Fe2Ti3P6O24Te (space group No. 1) | r²SCAN+U | E_hull: 89 meV atom⁻¹ | D_calc: 3.51 g/cm³ | energy of formation including the spin-orbit interaction: -2.460 eV/atom
La6FeBi2 (space group No. 225) | r²SCAN+rVV10 | plasma energy: 2.88 eV | Fermi-surface rms average of v_F: 4.10 ×10⁵ m/s | figure of merit ρ_0λ: 25.7 ×10⁻¹⁶ Ω m²
HfTiC (space group No. 12) | r2SCAN | DOS at the Fermi level: 0.56 per eV per atom
Bi2CoSnO6 (space group No. 14) | r²SCAN+U | second-order elastic constant C44: 82.6 GPa | second-order elastic constant C55: 70.7 GPa | second-order elastic constant C66: 41.9 GPa | second-order elastic constant C15: 3.5 GPa | second-order elastic constant C25: 2.5 GPa | second-order elastic constant C35: 2.8 GPa
Fe5Co (space group No. 164) | HSE12s | computed bandgap: 0.00 eV
NiTiAsO6 (space group P-31c) | r²SCAN+U | electron effective mass m*: 3.90 m_0
Li2MgSi4Se2S2 (space group P-3m1) | r²SCAN+rVV10 | volume: 20.1 Å3/atom
YNbNi10 (space group No. 47) | r2SCAN | yttrium electric field gradient (V_zz): 7.09 ×10²¹ V/m² | yttrium electric field gradient (EFG) asymmetry parameter: 0.01 | niobium electric field gradient (V_zz): 11.9 ×10²¹ V/m² | niobium electric field gradient (EFG) asymmetry parameter: 0.14 | Nb quadrupolar coupling constant C_Q (absolute value): 91.9 MHz | frequency of the uppermost Nb NQR line: 15.3 MHz
1212-type TlSr2CaCu2O7 | r2SCAN | ε_1 at 633 nm: 3.0 | imaginary part of the relative permittivity at 633 nm: 1.4
ordered Mg0.25Hg0.25Zn0.5S (space group No. 121) | r²SCAN+rVV10 | γ_(001) for the most stable termination: 0.52 J/m²
NiPd2Sb2 (space group No. 72) | r2SCAN | average Ni Bader charge: -0.17 e | average Pd Bader charge: -0.32 e | average Sb Bader charge: 0.41 e
C16H14N4O6 (space group P21/c), F on O's site, site 4e at 0.17 0.14 0.02, in equilibrium with the phases into which the crystal would decompose | r²SCAN+rVV10 with HSE06 band edges | midgap formation energy: 2.17 eV